With r²SCAN+D3(BJ), we obtain for Ir3P3I5Cl (P31m) (remark: doubtful: the gap is so narrow that the bands may be inverted) an electron effective mass of 0.39 m_e.
With r²SCAN+rVV10, we obtain for K5CoPoO2 (#123) an electron effective mass of 0.89 m_e.
With LDA, we obtain for NaLiZnO2 (#156) (-3.6% uniaxial strain along [0001], other dimensions held) an electron effective mass of 0.29 m_e.
Calculations on MgCr2V2S8 (#44) with r²SCAN yield an electron effective mass of 3.50 m_e.